DFT results

Ti3Co in Cmcm by r2SCAN -> plasma energy ħω_p 1.61 eV, Fermi-surface rms average of vF 1.43 ×10⁵ m/s, λ × ρ0 30.0 ×10⁻¹⁶ Ω m², minimum plasma energy ħω_p 1.04 eV, ħω_p (max) 1.88 eV, ρλ product along the best axis 22.7 ×10⁻¹⁶ Ω m²
Rb₃CdF₆ in P2₁/c by r2SCAN -> plasma energy ħω_p 0.86 eV, Fermi-surface rms average of vF 0.78 ×10⁵ m/s, λ × ρ0 54.4 ×10⁻¹⁶ Ω m², minimum plasma energy ħω_p 0.81 eV, ħω_p (max) 0.90 eV, ρλ product along the best axis 50.7 ×10⁻¹⁶ Ω m²
Ba₂Pd₄SnSb₃ in P4̄m2 by r2SCAN -> plasma energy ħω_p 4.19 eV, Fermi-surface rms average of vF 5.79 ×10⁵ m/s, λ × ρ0 16.8 ×10⁻¹⁶ Ω m², minimum plasma energy ħω_p 2.51 eV, ħω_p (max) 4.81 eV, ρλ product along the best axis 13.0 ×10⁻¹⁶ Ω m²